Calculated properties

| Formula | Symmetry | Method | Result |
|---|---|---|---|
| InSb(P2O7)2 | Pna21, No. 33 | r2SCAN meta-GGA | electron occupation of the 5p subshell per antimony atom 1.1; occupied Sb 5p band center relative to the valence band maximum -6.94 eV; electron occupation of the 3p subshell per phosphorus atom 1.1; occupied P 3p band center relative to the valence band maximum -5.44 eV; electron occupation of the 2p subshell per oxygen atom 5.0; occupied O 2p band center relative to the valence band maximum -2.87 eV |
| Ti3SnO7 | P21/m, No. 11 | r2SCAN meta-GGA | electron occupation of the 2p subshell per oxygen atom 4.9; occupied O 2p band center relative to the valence band maximum -3.74 eV |
| Ti4Co3Zn | Pmmm, No. 47 | r2SCAN meta-GGA | electron occupation of the 3d subshell per titanium atom 3.0; Ti 3d-band center vs. E_F (occupied states) -2.07 eV; electron occupation of the 3d subshell per cobalt atom 7.8; Co 3d-band center vs. E_F (occupied states) -2.65 eV; electron occupation of the 3d subshell per zinc atom 9.9; Zn 3d-band center vs. E_F (occupied states) -7.46 eV |
| AgTaO2F2 | P21/m | r2SCAN meta-GGA | electron occupation of the 4d subshell per silver atom 9.9; occupied Ag 4d band center relative to the valence band maximum -1.26 eV; electron occupation of the 5d subshell per tantalum atom 2.3; occupied Ta 5d band center relative to the valence band maximum -4.84 eV; electron occupation of the 2p subshell per oxygen atom 4.9; occupied O 2p band center relative to the valence band maximum -3.35 eV |
| NH4LiPO3F | P21/c, No. 14 | r2SCAN+rVV10 | electron occupation of the 1s subshell per hydrogen atom 0.5; occupied H 1s band center relative to the valence band maximum -6.86 eV; electron occupation of the 2p subshell per fluorine atom 5.6; occupied F 2p band center relative to the valence band maximum -4.76 eV |
| TlBaFe2Br8 | P1, No. 1 | r2SCAN+U+rVV10 | electron occupation of the 6s subshell per thallium atom 2.0; occupied Tl 6s band center relative to the valence band maximum -3.63 eV; electron occupation of the 6p subshell per thallium atom 0.8; electron occupation of the 5p subshell per barium atom 6.0; occupied Ba 5p band center relative to the valence band maximum -12.31 eV; electron occupation of the 3d subshell per iron atom 6.1 |
| CaMgPtGa2 | Imm2 | r2SCAN meta-GGA | electron occupation of the 5d subshell per platinum atom 9.2; Pt 5d-band center vs. E_F (occupied states) -3.43 eV; electron occupation of the 4s subshell per gallium atom 1.4; Ga 4s-band center vs. E_F (occupied states) -6.42 eV; electron occupation of the 4p subshell per gallium atom 2.7; Ga 4p-band center vs. E_F (occupied states) -2.76 eV |
| Sr3Ga2P4 | Pnnm | r2SCAN+rVV10 | electron occupation of the 4s subshell per gallium atom 1.0; occupied Ga 4s band center relative to the valence band maximum -7.24 eV; electron occupation of the 4p subshell per gallium atom 1.9; electron occupation of the 3p subshell per phosphorus atom 4.3; occupied P 3p band center relative to the valence band maximum -2.09 eV |
| Mg14InGa | P4/mmm | r2SCAN meta-GGA | electron occupation of the 5s subshell per indium atom 1.7; In 5s-band center vs. E_F (occupied states) -5.73 eV; electron occupation of the 5p subshell per indium atom 3.7; In 5p-band center vs. E_F (occupied states) -2.61 eV; electron occupation of the 4s subshell per gallium atom 1.8; Ga 4s-band center vs. E_F (occupied states) -6.03 eV |
| ZnNi2WO6 | R3 | r2SCAN+U | electron occupation of the 3d subshell per zinc atom 9.9; occupied Zn 3d band center relative to the valence band maximum -4.71 eV; electron occupation of the 3d subshell per nickel atom 8.2; occupied Ni 3d band center relative to the valence band maximum -2.61 eV; electron occupation of the 5d subshell per tungsten atom 3.0; occupied W 5d band center relative to the valence band maximum -5.04 eV |
| GeTeBr | C2/m, No. 12 | r2SCAN+rVV10 | electron occupation of the 4s subshell per germanium atom 1.7; occupied Ge 4s band center relative to the valence band maximum -7.51 eV; electron occupation of the 4p subshell per germanium atom 2.2; electron occupation of the 5s subshell per tellurium atom 1.8; occupied Te 5s band center relative to the valence band maximum -11.38 eV; electron occupation of the 5p subshell per tellurium atom 3.9 |
| La6Au2ON | P21/c, No. 14 | r2SCAN+rVV10 | electron occupation of the 2p subshell per oxygen atom 4.8; O 2p-band center vs. E_F (occupied states) -5.13 eV; electron occupation of the 2p subshell per nitrogen atom 3.9; N 2p-band center vs. E_F (occupied states) -3.18 eV |